Simulation summary

1. tetragonal CsKNa₂Mg₄P₄ in I4mm: DFT-PBEsol unit cell volume 595.7 Å³, number of formula units Z 2
2. rhombohedral TiAl₄C₄ in R-3m: DFT (r2SCAN) unit cell volume (hexagonal axes) 281.1 Å³, number of formula units Z 3, volume per atom 10.41 Å³
3. triclinic CuMn₄Ti₃O₁₂ in P1: DFT (r2SCAN) unit cell volume 208.0 Å³, number of formula units Z 1
4. Rb2ZrCl4Br2 in I4/m: DFT-PBEsol unit cell volume (Z = 2) 548.8 Å³
5. tetragonal K₂Mg₂BiSb₂ in P4/nmm: DFT (r2SCAN) unit cell volume 470.7 Å³, number of formula units Z 2, volume per atom 33.62 Å³
6. orthorhombic Sr₂CoAuIn₄ in Amm2: DFT-PBEsol unit cell volume (16 atoms) 382.5 Å³
7. wurtzite HgSe: PBE+D3(BJ) unit cell volume 118.4 Å³, number of formula units Z 2, volume per atom 29.61 Å³
8. rhombohedral YCuAl₄Ge₂ in R-3m: MACE-MPA-0 (machine-learned potential) unit cell volume (hexagonal axes, Z = 3) 457.3 Å³
9. Mg2SiGeO6 in Cm: DFT (r2SCAN) unit cell volume 208.2 Å³, number of formula units Z 2
10. trigonal PbZnSeTe in P3m1: WC unit cell volume 134.5 Å³, number of atoms in the cell 4
11. monoclinic MnTaO₃F in C2/m: r2SCAN+U unit cell volume 587.0 Å³, number of formula units Z 8
12. rhombohedral Zr₃TiS₈ in R-3m: rev-vdW-DF2 unit cell volume (hexagonal axes) 798.8 Å³, number of formula units Z 3
13. monoclinic ZrCl₃ in C2/m: r2SCAN+D4 unit cell volume (Z = 4) 417.9 Å³
14. MoPt2-type VPt₂ in Immm: PET-MAD-S 1.6 (machine-learned potential) unit cell volume 86.52 Å³, number of formula units Z 2, volume per atom 14.42 Å³
15. rock-salt PbSe in Fm-3m: r2SCANh unit cell volume (8 atoms) 234.5 Å³
16. monoclinic SrMg₂As₂ in C2/m: DFT (r2SCAN) unit cell volume 250.0 Å³, number of atoms in the cell 10
17. tetragonal Cr₈Ru in I4/mmm: DFT (r2SCAN) unit cell volume (18 atoms) 209.5 Å³
18. orthorhombic Au₄Bi in Imma: DFT (r2SCAN) unit cell volume 402.8 Å³, number of atoms in the cell 20
19. BaSc2HfO6 in P4/mmm: PET-OMat-S (machine-learned potential) unit cell volume 131.8 Å³, number of formula units Z 1, volume per atom 13.18 Å³
20. hexagonal Zr₆ZnBi₂ in P-62m: DFT (r2SCAN) unit cell volume 204.7 Å³, number of formula units Z 1
21. tetragonal FeCo₈ in I4/mmm: DFT (r2SCAN) unit cell volume 197.3 Å³, number of atoms in the cell 18
22. LaPb7 in P4/mmm: DFT (r2SCAN) unit cell volume (Z = 2) 494.1 Å³
23. hexagonal YPd₂Cu₃ in P6/mmm: DFT (r2SCAN) unit cell volume (Z = 1) 94.56 Å³, volume per atom 15.76 Å³
24. cubic BaSrTaNbO₆ in F-43m: DFT (LDA) unit cell volume (40 atoms) 519.7 Å³
25. orthorhombic CaLa₂NiO₆ in Cmc2₁: r2SCAN+U unit cell volume (40 atoms) 610.8 Å³
26. orthorhombic HfZr₅Al₂N₂ in Amm2: PET-OMAD-S (machine-learned potential) unit cell volume 339.2 Å³, number of formula units Z 2, volume per atom 16.96 Å³
27. tetragonal Na₂HgSiS₄ in I-4: DFT (r2SCAN) unit cell volume (Z = 2) 389.1 Å³
28. monoclinic Hf₂Co₃Ni₄ in C2: DFT (r2SCAN) unit cell volume 228.2 Å³, number of atoms in the cell 18
29. alpha-Pt₂Si: DFT-PBEsol unit cell volume (6 atoms) 91.78 Å³
30. Cu2Sb-type MnAlGe in P4/nmm: DFT-PBEsol unit cell volume (Z = 2) 86.28 Å³
31. orthorhombic Mn₂AsPO₈ in Amm2: MACE-MPA-0 (machine-learned potential) unit cell volume 289.4 Å³, number of atoms in the cell 24
32. tetragonal RuPt₂Ni₃Si₆ in P4mm: optB88-vdW unit cell volume 161.0 Å³, number of atoms in the cell 12